Formula, Space group, Functional, Cell volume (Z = 2) [Å³]
monoclinic Co7Ni3, C2/m, r2SCAN, 213.2